r2SCAN+rVV10 predicts that Pd2Hg3 (P4/nmm) has a volume of the conventional unit cell (10 atoms) of 198.4 Å³ and a volume per atom of 19.84 Å³.
BEEF-vdW gives orthorhombic ordered Sc0.2Al0.8N (Imm2) a volume of the conventional unit cell (20 atoms) of 228.3 Å³.
r2SCAN+rVV10 gives triclinic C8H16Cl2N2OPtS (P-1) a volume of the conventional unit cell (Z = 2) of 618.8 Å³.
HSE06 gives ZnPb3Se4 (Pm-3m) a volume of the conventional unit cell of 217.2 Å³ and a number of formula units Z of 1.
rev-vdW-DF2 predicts that trigonal Hf3VS2Se6 (P3m1) has a volume of the conventional unit cell (12 atoms) of 274.7 Å³.
r2SCAN+rVV10 predicts that hexagonal PbSe (P63/mmc) has a volume of the conventional unit cell of 117.2 Å³ and a number of formula units Z of 2.
r²SCAN predicts that SmCoSi2 (Cmcm) has a volume of the conventional unit cell (16 atoms) of 266.6 Å³.
PBEsol gives rhombohedral InAl4N5 (R-3m) a volume of the conventional unit cell (hexagonal axes) of 273.9 Å³ and a number of formula units Z of 3.
r²SCAN gives FeCo14Ge (P4/mmm) a volume of the conventional unit cell (16 atoms) of 177.0 Å³.
r²SCAN predicts that rhombohedral Hf3Co8Cu (R3m) has a volume of the conventional unit cell (hexagonal axes) of 472.7 Å³ and a number of atoms in the cell of 36.
r²SCAN predicts that monoclinic SnPbGe3Si (Cc) has a volume of the conventional unit cell (Z = 4) of 647.2 Å³.
MACE-MPA-0 (machine-learned potential) predicts that beta1-Cu3Al has a volume of the conventional unit cell (16 atoms) of 199.5 Å³.